Calculated properties

[r2SCAN] AlMnSm3S7 [P6_3, no. 173]: basal-plane hole effective mass = 2.6 mₑ, hole effective mass along [001] = 2.2 mₑ
[mBJ] PdCaO3 [P6_3/mmc, no. 194], P = 4 GPa: calculated E_gap = 2.64 eV
[r2SCAN+rVV10 with HSE06 band edges] Cu(100) [Fm-3m] deposited on Sr3Sn2O7(100) [Cmcm] (remark: this method failed a lab check: a barrier's change between two metals on one substrate): electron injection barrier = 0.61 eV, hole injection barrier = 3.52 eV
[r2SCAN] SnSrSiO5 [C2/c, no. 15]: Fröhlich coupling constant α for electrons = 2.64, electron polaron binding energy = 139 meV, conduction-band polaron mass = 0.74 mₑ, average energy of the polar longitudinal-optic modes = 51 meV
[HSE06] Zr2ThBa3O9 [P-3m1, no. 164]: calculated E_gap = 5.00 eV
[derived from AMSET without the carriers' screening of phonons (r2SCAN's bands fitted to HSE06's, with spin-orbit coupling), and from the phonons' Boltzmann equation (r2SCAN)] BeCd4Se5 [I-4, no. 82]: peak n-type ZT at 900 K with the lattice thermal conductivity scaled from 300 K = 0.281
[LDA (VWN)] Cu3Ta [I4/mmm, no. 139], constrained to the TaNi3 lattice: electronic DOS in a window of about ±0.2 eV centered on the Fermi energy = 0.648 states/eV per atom, average Fermi velocity = 3.573 10⁵ m/s
[PBEsol+DMFT] Mn2Cr3AlS8 [R-3m]: highest long-lived on-site d-electron moment in the paramagnetic (PM) phase = 4.721 Bohr magnetons, largest instantaneous d-shell magnetic moment = 4.752 Bohr magnetons
[r2SCAN and r2SCAN+rVV10] Pb3O2(SO4) [P21/m]: high-frequency dielectric constant ε_∞ = 4.35, ε_ion = 15.1, refractive index n = 2.08, optical birefringence = 0.146, sub-bandgap reflectance = 0.124, electronic polarizability α_e = 20.2 Å³ per formula unit
[r2SCAN+rVV10] Al2Zn3Te6(20-1) surface [C2, no. 5]: surface energy per unit area = 0.44 J/m²
[r2SCAN+U] HfNiF6 [R-3, no. 148], temperature: 600 K: phonon frequency below which 50% of the heat is carried = 60 cm^-1, phonon frequency below which 90% of the heat is carried = 189 cm^-1
[r2SCAN] Al4GaCu7 [P-1, no. 2]: Re ε_r at 633 nm wavelength = -1.1, optical dielectric constant (imaginary part, 633 nm) = 27
[r2SCAN+U] WCrGaO6 [P4_2nm, no. 102], temperature: 300 K: lattice thermal conductivity along the a axis within a single 100 nm grain = 7.0 W/(m K), κ_L ∥ b (within one 100 nm grain) = 7.0 W/(m K), c-axis κ_ph within one 100 nm crystallite = 5.3 W/(m K)
[r2SCAN] GeRuSiO6 [P1]: volume = 11.2 Å³ per atom
[r2SCAN+U and HSE06] Cr4OF11 [P1] (remark: signs depend on the cell's orientation): piezo constant e21 = 0.04 C/m2, piezo constant e22 = -0.05 C/m2, piezo constant e23 = -0.02 C/m2, piezo constant e24 = -0.05 C/m2, piezo constant e25 = 0.03 C/m2, piezo constant e26 = -0.03 C/m2
[r2SCAN with HSE06 band edges] K3Cd2SbO6 [C2/m], Cd vacancy: emission FWHM at 300 K for electron capture in charge state -1 = 0.59 eV
[MGGAC] Ga4InPAs4 [R3m, no. 160], (0001) in-plane biaxial strain of +1.5%: calculated E_gap = 1.24 eV
[r2SCAN+rVV10] Na(110) deposited on BaO-terminated BaZrO3(001) (cubic perovskite type): interfacial distance = 2.81 Å
[PBE0] half-Heusler IrTiAs [F-43m, no. 216], +1% (001) biaxial strain, out-of-plane dimension fixed: calculated E_g^dir = 2.044 eV
[PBEsol] zinc-blende ZnS [F-43m], -3% uniaxial strain along [001], other dimensions held: calculated E_g^dir = 2.152 eV; vs experiment: unstrained ZnS (sphalerite, F-43m): band gap = 3.7 eV (0 K)
[r2SCAN] Ag2Pd5Sb [I4/mmm, no. 139]: electric field gradient V_zz at Ag = 0.46 ×10²¹ V/m², EFG asymmetry (Ag) = 0.00, electric field gradient V_zz at Sb = -4.59 ×10²¹ V/m², EFG asymmetry (Sb) = 0.00, absolute value of eQV_zz/h at the antimony nucleus = 60.2 MHz, highest ν_NQR(Sb) = 18.1 MHz
[r2SCAN+rVV10] DyErO2Br2 [P4mm]: electron eff. mass (ab plane) = 0.45 mₑ, m_e*[001] = 1.1 mₑ
[LDA] SbSe2 [C2/m, no. 12], C2 before optimization: calculated E_gap = 0.56 eV
[PBEsol] Ag2SiS3 [P2_1/c, no. 14], +3% (001) biaxial strain, out-of-plane dimension fixed: m_e* = 0.24 mₑ
[r2SCAN] MoUO6(100) surface [P2_1/c, no. 14]: surface energy per unit area = 0.37 J/m²
[HSE06] C10H8N2O4 [P2_1, no. 4]: calculated E_gap = 3.66 eV
[r2SCAN] a-In40O60, vanadium substitutional on In, site-averaged, E_F at the VBM, referenced to bcc V and tetragonal In (remark: the same calculation in HSE06 failed its lab check; a learned potential made the glass): formation energy for q = +2 = -5.32 eV, formation energy for q = +1 = -3.81 eV, formation energy for q = 0 = -1.55 eV
[r2SCAN] Al7Ga6Y4 [Im-3m, no. 229]: nearest-neighbour Ga–Al distance = 2.68 Å, nearest-neighbour Y–Al distance = 3.06 Å
[r2SCAN] Au4AgCu3 [Pmma, no. 51]: heat of formation = -0.02 eV/atom
[r2SCAN + SOC] MoP2 [Cmc21] (remark: The undoped crystal's own electrons and holes change the coefficient by 10 μV/K or more up to 10²¹ per cm³ at 300 K, up to 10²¹ at 600 K and up to 10²¹ at 900 K, and the second set's often at heavier doping and lower temperature too. Those values, of which some even have their sign reversed, hang on the overlap, and on giving electrons and holes the same relaxation time. r2SCAN can close a real gap. HSE06 gives these bands no gap): intrinsic σ/τ along c at 300 K = 120 ×10¹⁸ per Ω m s, intrinsic σ/τ along c at 600 K = 120 ×10¹⁸ per Ω m s, intrinsic σ/τ along c at 900 K = 120 ×10¹⁸ per Ω m s
[r2SCAN+U] NiSr2SbO6 [I4/m, no. 87]: shear modulus of elasticity = 70.1 GPa, tensile modulus = 181 GPa, Poisson's ratio ν = 0.29, D_calc = 6.17 g/cm^3, bulk modulus (K) = 141 GPa, universal anisotropy = 0.34
[r2SCAN] ZnCu2SiTeSe3 [Cm, no. 8], temperature: 300 K: phonon frequency below which 50% of the heat is carried = 32 cm^-1, phonon frequency below which 90% of the heat is carried = 71 cm^-1